Calculated properties

Within r2SCAN+U, a (01$\bar{1}$5) slab of BaNi$_2$(PO$_4$)$_2$ (space group R$\bar{3}$, no. 148) (outermost layer O, subsurface O) is found to have a surface energy of 0.9 J/m2. Within r2SCAN+U, CsTl$_2$NpBr$_6$ (space group P2$_1$/c, no. 14) is found to have a calculated least direct gap of 2.82 eV and a calculated band gap with spin-orbit coupling of 2.48 eV. Substitutional B on the Hf site in HfO$_2$ (space group Pca2$_1$, no. 29) was studied in r2SCAN with HSE06 band edges, where its zero phonon line (electron capture at charge 0) equals 4.90 eV, its relaxation energy (electron capture at charge 0) equals 1.21 eV, its mean phonon energy (electron capture at charge 0) equals 57 meV, its lower bound on the Huang Rhys factor (electron capture at charge 0) equals 21.5, its classical barrier to nonradiative capture (electron capture at charge 0) equals 2.81 eV and its emission peak if radiative (electron capture at charge 0) equals 3.69 eV. Within r2SCAN+U+rVV10, Fe2PdI8 (space group C2/m) is found to have an energy above hull of 95 meV/atom, a density of 4.84 g/cm³ and a formation energy with spin-orbit coupling of -0.208 eV/atom. Ti$_4$O$_7$ (space group P1, no. 1) was studied in r2SCAN+U, where its energy of formation equals -3.2 eV/atom. Experimentally, Ti4O7 (P-1) has a formation enthalpy of -3.2078 eV/atom (single crystal, 298.15 K, 3rd law equilibria). Cu$_2$NiSiO$_5$ (space group C2/m, no. 12) was studied in r2SCAN+U, where its isochoric specific heat at 298 K equals 0.552 J/(g K). Within r2SCAN+rVV10, Cd$_6$ZnSb$_2$Te$_4$ (space group C2, no. 5) is found to have a shear modulus of 15 GPa and a Young's modulus of 40 GPa. Within r²SCAN, TiCoGe$_2$ (space group Pbam, no. 55) is found to have a states at the Fermi level per eV per atom of its element (Ti 3d) of 0.98, a states at the Fermi level per eV per atom of its element (Co 3d) of 0.84, a states at the Fermi level per eV per atom of its element (Ge 4s) of 0.033 and a states at the Fermi level per eV per atom of its element (Ge 4p) of 0.16.